Calculated properties

Crystal  Symmetry  Case  Method  Remark  Result  measured
Rb<sub>2</sub>KRhF<sub>6</sub>  Fm-3m  -  DFT-r2SCAN  -  energy above the hull (EAH) 0.0 meV/atom; E<sub>coh</sub> 3.94 eV/atom; mass density 4.02 g/cm³  density 4.01 g/cm³ (elpasolite, powder)
PaNCl  Pmmn  -  DFT-HSE06  -  highest Pa on-site moment magnitude within atom-centered spheres 0.70 μ_B  -
Rh<sub>2</sub>Ga  Pnma  -  DFT-r2SCAN  -  bulk modulus 226 GPa  -
Ni2NbSn  Fm-3m  -  PBE+D3  -  compressional wave velocity v<sub>p</sub> 5.07 km/s; shear-wave speed 2.11 km/s; Θ<sub>D</sub> 280 K  Debye temperature 206 K (Heusler)
Sr<sub>4</sub>ZnIn  P4/mmm  neutral Sr vacancy (V<sub>Sr</sub>) (4-fold site), supercell of 24 atoms  DFT-r2SCAN  doubtful: a label or description may not fit the structure that was computed  density of states within about 0.4 eV of the Fermi energy 0.776 states/eV per atom  -
CaAuScSe3  P21/m  holes  HSE06+SOC  -  thermopower at 900 K for a doping level of 1e+18 cm⁻³ 7 uV/K; thermopower at 900 K for a doping level of 1e+19 cm⁻³ 74 uV/K; thermopower at 900 K for a doping level of 1e+20 cm⁻³ 157 uV/K; thermopower at 900 K for a doping level of 1e+21 cm⁻³ 18 uV/K  -
AgNiF<sub>3</sub> (010)  Cmcm  Ag-terminated, with 2 F beneath, from the bulk band edges  DFT-HSE06  -  VBM depth below vacuum 6.05 eV  -
Ba<sub>2</sub>ZnSnN  P2<sub>1</sub>/m  -  r2SCAN+rVV10  -  mean atoms-in-molecules (AIM) charge on Ba 1.30 e; mean atoms-in-molecules (AIM) charge on Zn 0.09 e; mean atoms-in-molecules (AIM) charge on Sn -1.01 e; mean atoms-in-molecules (AIM) charge on N -1.68 e  -